PW91 run on VSi3 (space group Pm-3n) finished: volume of the unit cell = 109.4 Å³, number of atoms in the cell = 8
MACE-MPA-0 (machine-learned potential) run on AgGaOTe (space group R3m) (remark: doubtful: it relaxed to a cell whose proportions differ from the given one's by over 8%) finished: unit cell volume (hexagonal axes, 12 atoms) = 261.2 Å³
LAK run on PtCaO3 (space group P6_322) finished: cell volume = 140.4 Å³, number of formula units Z = 2
r²SCAN run on CaNaCsI4 (space group Pnma) finished: unit cell volume (28 atoms) = 1204 Å³, volume per atom = 43.00 Å³
PBEsol run on In2CuNi2 (space group P-3m1) finished: unit cell volume (5 atoms) = 77.33 Å³, volume per atom = 15.47 Å³
r2SCAN+rVV10 run on InBe2Hg2CuTe6 (space group C2) finished: unit-cell volume = 681.8 Å³, number of formula units Z = 2, volume per atom = 28.41 Å³
HSE06 run on Mg2Ba4B3C9O15N9 (space group R3) finished: unit-cell volume (hexagonal axes, Z = 3) = 1455 Å³
PET-OMAD-S (machine-learned potential) run on ZnMgO2 (space group R3m) finished: unit cell volume (hexagonal axes) = 142.4 Å³, number of formula units Z = 3, volume per atom = 11.87 Å³
PET-OMat-S (machine-learned potential) run on Hg2CdSeTe2 (space group Imm2) finished: unit cell volume (Z = 2) = 414.9 Å³, volume per atom = 34.57 Å³
MACE-MPA-0 (machine-learned potential) run on Sn3Pb4Te7 (space group C2/m) finished: conventional cell volume (Z = 2) = 960.1 Å³
r²SCAN run on Pt23Ti3Mg2 (space group R-3m) finished: unit cell volume (hexagonal axes, 84 atoms) = 1273 Å³
PBEsol run on HgSbAs (space group P3m1) finished: volume of the unit cell = 74.18 Å³, number of formula units Z = 1